First-principles data

Rb2PmPuTe4 (P2/m, No. 10); hybrid DFT (HSE06) (remark: 4f levels left out); calculated band-gap energy 1.90 eV
Rb3Cr2Cl7 (I4/mmm, No. 139); hybrid DFT (HSE06); calculated band-gap energy 0.00 eV
beta-trisilicon tetranitride; DD-RSH-CAM; calculated band-gap energy 7.00 eV; vs lab value: Si3N4 (amorphous): band gap 5.0 eV (approximate value)
Fr2CuMnS4 (Fddd, No. 70); hybrid DFT (HSE06); calculated band-gap energy 0.83 eV
CuCo5Te8 (F-43m, No. 216); hybrid DFT (HSE06); calculated band-gap energy 0.00 eV
RbBSe3 (P21/c); hybrid DFT (HSE06); calculated band-gap energy 2.50 eV
Mg2Rh2As (P4/mbm, No. 127); DFT (r2SCAN); calculated band-gap energy 0.00 eV
Cs4AgIBr2 (P2/m, No. 10); hybrid DFT (HSE06); calculated band-gap energy 2.54 eV
alpha-AgGaO2 (R-3m); r2SCAN+rVV10; calculated band-gap energy 1.10 eV; vs lab value: band gap 2.38 eV (α, delafossite)
CaSc2Se4 (Cmcm); DFT (r2SCAN); calculated band-gap energy 0.84 eV
Rb2KInBr4 (P2/m), +1% uniaxial strain along [001]; GLLB-SC; calculated band-gap energy 5.29 eV
CsTaS3 (Pnma, No. 62); hybrid DFT (HSE06); calculated band-gap energy 1.95 eV
Sm2DyYN4 (P2/m); hybrid DFT (HSE06) (remark: 4f levels left out); calculated band-gap energy 0.78 eV
rocksalt mercury(II) selenide, starting from the I4/mmm structure; MS2; calculated band-gap energy 0.00 eV; vs lab value: HgSe (F-43m): band gap 0.0 eV (zero-gap material)
Hf2ZrPt2 (P4/mbm, No. 127); DFT (r2SCAN); calculated band-gap energy 0.00 eV
Cu3GaGe (Pmmn, No. 59); DFT (r2SCAN); calculated band-gap energy 0.00 eV